Computed values

[DFT-r2SCAN] In₅IrLa (No. 123): temperature derivative of thermal pressure in the a direction at 300 K = 2.9 MPa/K, thermal pressure coefficient along the b axis at 300 K = 2.9 MPa/K, compressive thermal stress along c per unit temperature rise in a fixed cell at 300 K = 2.8 MPa/K
[r²SCAN+rVV10] gamma-InSe (R3m): temperature derivative of thermal pressure in the a direction at 300 K = 0.96 MPa/K, thermal pressure coefficient along the b axis at 300 K = 0.96 MPa/K, compressive thermal stress along c per unit temperature rise in a fixed cell at 300 K = 0.63 MPa/K